First-principles data

| Formula | Space group | Method | Result |
|---|---|---|---|
| Au$_5$Pd$_4$ | No. 71 | DFT-r2SCAN | energy above hull (E$_{hull}$) 22 meV atom⁻¹; cohesive energy (E$_{coh}$) 3.81 eV/atom; electronic density of states at the Fermi level N(E$_F$) 0.43 per eV per atom; bare Sommerfeld coefficient 9.18 mJ/(mol K²); D$_{calc}$ 15.94 g/cc; formation energy with SOC -0.096 eV/atom |
| Al$_4$ZnPd | No. 141 | DFT-r2SCAN | energy above hull (E$_{hull}$) 0.0 meV atom⁻¹; cohesive energy (E$_{coh}$) 3.67 eV/atom; electronic density of states at the Fermi level N(E$_F$) 0.29 per eV per atom; bare Sommerfeld coefficient 4.20 mJ/(mol K²); D$_{calc}$ 4.52 g/cc |
| Ga$_4$Sr$_7$Ba$_3$ | No. 12 | DFT-r2SCAN | energy above hull (E$_{hull}$) 75 meV atom⁻¹; cohesive energy (E$_{coh}$) 2.37 eV/atom; electronic density of states at the Fermi level N(E$_F$) 0.70 per eV per atom; bare Sommerfeld coefficient 23.1 mJ/(mol K²); D$_{calc}$ 3.76 g/cc |
| SnAu$_5$Sc$_6$ | No. 71 | DFT-r2SCAN | energy above hull (E$_{hull}$) 33 meV atom⁻¹; cohesive energy (E$_{coh}$) 4.52 eV/atom; electronic density of states at the Fermi level N(E$_F$) 0.64 per eV per atom; bare Sommerfeld coefficient 18.2 mJ/(mol K²); D$_{calc}$ 9.54 g/cc; formation energy with SOC -0.837 eV/atom |
| Au$_2$La$_3$N | No. 63 | DFT-r2SCAN | energy above hull (E$_{hull}$) 24 meV atom⁻¹; cohesive energy (E$_{coh}$) 4.99 eV/atom; electronic density of states at the Fermi level N(E$_F$) 0.59 per eV per atom; bare Sommerfeld coefficient 8.40 mJ/(mol K²); D$_{calc}$ 8.72 g/cc; formation energy with SOC -1.097 eV/atom |
| Mn$_4$As$_3$P | No. 25 | DFT-r2SCAN | energy above hull (E$_{hull}$) 17 meV atom⁻¹; cohesive energy (E$_{coh}$) 3.57 eV/atom; electronic density of states at the Fermi level N(E$_F$) 0.41 per eV per atom; bare Sommerfeld coefficient 7.76 mJ/(mol K²); D$_{calc}$ 5.90 g/cc |
| Pt$_5$GeP | No. 123 | DFT-r2SCAN | energy above hull (E$_{hull}$) 104 meV atom⁻¹; cohesive energy (E$_{coh}$) 5.40 eV/atom; electronic density of states at the Fermi level N(E$_F$) 0.39 per eV per atom; bare Sommerfeld coefficient 6.44 mJ/(mol K²); D$_{calc}$ 16.72 g/cc; formation energy with SOC -0.258 eV/atom |
| Ni$_3$TiHf$_2$ | No. 59 | DFT-r2SCAN | energy above hull (E$_{hull}$) 15 meV atom⁻¹; cohesive energy (E$_{coh}$) 5.68 eV/atom; electronic density of states at the Fermi level N(E$_F$) 0.63 per eV per atom; bare Sommerfeld coefficient 8.88 mJ/(mol K²); D$_{calc}$ 10.61 g/cc; formation energy with SOC -0.456 eV/atom |
| InZn$_2$Rh$_4$Hf | No. 123 | DFT-r2SCAN | energy above hull (E$_{hull}$) 0.0 meV atom⁻¹; cohesive energy (E$_{coh}$) 4.91 eV/atom; electronic density of states at the Fermi level N(E$_F$) 0.18 per eV per atom; bare Sommerfeld coefficient 3.44 mJ/(mol K²); D$_{calc}$ 11.58 g/cc; formation energy with SOC -0.729 eV/atom |
| Nb$_2$LiO$_4$ | No. 58 | DFT-r2SCAN | energy above hull (E$_{hull}$) 103 meV atom⁻¹; cohesive energy (E$_{coh}$) 6.27 eV/atom; electronic density of states at the Fermi level N(E$_F$) 0.46 per eV per atom; bare Sommerfeld coefficient 7.56 mJ/(mol K²); D$_{calc}$ 5.44 g/cc |
| AgZr$_3$ | No. 223 | DFT-r2SCAN | energy above hull (E$_{hull}$) 65 meV atom⁻¹; cohesive energy (E$_{coh}$) 4.99 eV/atom; electronic density of states at the Fermi level N(E$_F$) 1.26 per eV per atom; bare Sommerfeld coefficient 11.84 mJ/(mol K²); D$_{calc}$ 7.42 g/cc |
| GaTa$_4$C$_2$ | No. 63 | DFT-r2SCAN | energy above hull (E$_{hull}$) 63 meV atom⁻¹; cohesive energy (E$_{coh}$) 7.69 eV/atom; electronic density of states at the Fermi level N(E$_F$) 0.37 per eV per atom; bare Sommerfeld coefficient 6.09 mJ/(mol K²); D$_{calc}$ 14.16 g/cc; formation energy with SOC -0.571 eV/atom |
| Nb2Co2In | Cmmm | DFT-r2SCAN | energy above hull (E$_{hull}$) 81 meV atom⁻¹; cohesive energy (E$_{coh}$) 4.99 eV/atom; electronic density of states at the Fermi level N(E$_F$) 0.58 per eV per atom; bare Sommerfeld coefficient 6.80 mJ/(mol K²); D$_{calc}$ 8.66 g/cc |
| Al$_7$U$_4$Si$_5$ | No. 139 | DFT-r2SCAN | energy above hull (E$_{hull}$) 3 meV atom⁻¹; cohesive energy (E$_{coh}$) 4.71 eV/atom; electronic density of states at the Fermi level N(E$_F$) 0.61 per eV per atom; bare Sommerfeld coefficient 23.2 mJ/(mol K²); D$_{calc}$ 7.27 g/cc; formation energy with SOC -0.332 eV/atom |
| CuPtNiHf | No. 119 | DFT-r2SCAN | energy above hull (E$_{hull}$) 39 meV atom⁻¹; cohesive energy (E$_{coh}$) 5.80 eV/atom; electronic density of states at the Fermi level N(E$_F$) 0.36 per eV per atom; bare Sommerfeld coefficient 3.40 mJ/(mol K²); D$_{calc}$ 14.37 g/cc; formation energy with SOC -0.646 eV/atom |
| YMg7 | Fm-3m | DFT-r2SCAN | energy above hull (E$_{hull}$) 78 meV atom⁻¹; cohesive energy (E$_{coh}$) 1.99 eV/atom; electronic density of states at the Fermi level N(E$_F$) 0.50 per eV per atom; bare Sommerfeld coefficient 9.44 mJ/(mol K²); D$_{calc}$ 2.19 g/cc |